AlInP2(100) (P-4m2) [zincblende (110)]/GaAs(110) (F-43m) stack by r2SCAN+rVV10 (remark: not checked against measurements) -> valence band lineup (AlInP2 measured from GaAs) -0.60 eV, conduction band lineup (AlInP2 measured from GaAs) 0.28 eV [experiment: the interface of GaAs with In0.5Al0.5P: valence band offset = 0.62 eV (GaAs's edge is the higher), conduction band offset = 0.31 eV (In0.5Al0.5P's edge is the higher)]
blue gold (AuIn2), (110) surface, a half layer of AuIn2 termination above AuIn2 by DFT (r2SCAN) -> work function 4.18 eV
LiCu3TiSe4 (P-43m) by PET-MAD-S 1.6 (machine-learned potential) -> E_f -0.83 eV per atom
double perovskite CoFeLa2O6 (R-3), Sn incorporated on the Co sublattice, 1/4 substitution by r2SCAN+rVV10 (remark: doubtful) -> total spin magnetic moment of the cell 19 μ_B
Mo4SiZr9 (P63/mmc) by DFT (r2SCAN) -> EFG tensor eigenvalue Vzz for Si -1.84 ×10²¹ V/m², EFG asymmetry parameter η at the Si site 0.00
Al4NiPtRh2 (R-3m) by DFT (r2SCAN) -> 3d orbital population per Ni atom (occupied states) 9.0, centre of gravity of the occupied Ni 3d states with respect to the Fermi energy -2.31 eV, 4d orbital population per Rh atom (occupied states) 8.6, centre of gravity of the occupied Rh 4d states with respect to the Fermi energy -3.38 eV, 5d orbital population per Pt atom (occupied states) 9.0, centre of gravity of the occupied Pt 5d states with respect to the Fermi energy -4.81 eV
antiperovskite Cr3GaN by DFT-PBEsol -> B0 262 GPa
Ca4O9Ta2 (P63/m) by SevenNet-l3i5 (machine-learned potential) -> E_f -3.05 eV per atom
GdRh3(01-12) (R-3m) by DFT (r2SCAN) -> specific surface energy 1.90 J m⁻²
C4LaSr (I41/amd) by DFT (r2SCAN) -> mass per unit volume 4.28 g/cm³, energy relative to the most stable decomposition products 23 meV per atom, atomization energy per atom 6.25 eV per atom, total DOS at the Fermi energy 0.17 per eV per atom
K2O3Pb2 (I213) by DFT-PBEsol -> E_f -1.28 eV per atom
BiPd2Pt5 (Pbam) by DFT (r2SCAN) -> E_f -0.04 eV per atom
Co3Si(10-10) (P63/mmc) by DFT (r2SCAN) -> specific surface energy 1.77 J m⁻²
monolayer InSe supported on Ti(10-11) by r2SCAN+rVV10 (remark: the sheet didn't stay whole) -> unrelaxed interfacial cleavage energy 4.91 J m⁻², interlayer distance 1.39 Å, contact work function 4.05 eV, vacuum level change (sheet-covered minus bare surface) 1.04 eV
monoclinic ZrO2 (P21/c), La on Zr's site next to a vacancy of O by DFT (r2SCAN) -> lowest energy found relative to the nearest-neighbour configuration for defects 4.91 Å apart in charge state +1 0.98 eV, lowest energy found relative to the nearest-neighbour configuration for defects 5.02 Å apart in charge state +1 0.92 eV
BN(110) (F-43m)/MgF2(100) (P42/mnm) junction by r2SCAN+rVV10 -> work of separation W_sep 0.616 J m⁻², shortest interfacial contact distance 1.51 Å, interface dipole Δ 1.71 eV
Ba4Ag3Te (Pm) by DFT (r2SCAN) -> net spin moment μS from a spin-orbit calculation 0.67 μB per formula unit
Ca2CuO2F2 (I4/mmm) by DFT (r2SCAN) -> electron effective mass m* 0.86 m₀
CaS2Sn (P4/mmm), +3% (001) biaxial strain by DFT-PBEsol -> computed bandgap energy 0.00 eV
Ba2BiO5Zn (Cmc21) by DFT (r2SCAN) (remark: metallic, and in good metals electrons carry most of the heat) -> ratio of bulk to shear moduli (K/G) 2.27, longitudinal sound velocity 3.80 km/s, transverse speed of sound 2.00 km/s, average elastic wave velocity vm 2.24 km/s, Debye characteristic temperature 261 K, theoretical minimum κL 0.67 W/mK
C2SbSeZr4 (P-6m2) by DFT (r2SCAN) -> volume-normalised absorption cross-section of a small spherical particle in water over 400–700 nm 19 μm²/μm³, volume-normalised absorption cross-section of a small spherical particle in water over 700–1350 nm 5.4 μm²/μm³
Bi2Ir2O7 (Fd-3m), -0.75% biaxial strain in the (111) plane by WC -> atomic volume 12.4 A^3/atom
ordered Ga0.75Al0.25N (P-43m), Ga vacancy, Δμ at the growth limit of lowest defect ΔHf by r2SCAN with HSE06 band edges (remark: further charges may be stable) -> defect formation energy at the valence band maximum (q = +3) 5.21 eV, defect formation energy at the valence band maximum (q = +2) 6.19 eV, defect formation energy at the valence band maximum (q = 0) 7.13 eV, defect formation energy at the valence band maximum (q = -1) 8.92 eV, defect formation energy at the valence band maximum (q = -2) 11.18 eV, defect formation energy at the valence band maximum (q = -3) 14.12 eV
Au4InTi3 (P4/mmm) by DFT (r2SCAN) -> net spin moment μS from a spin-orbit calculation 3.54 μB per formula unit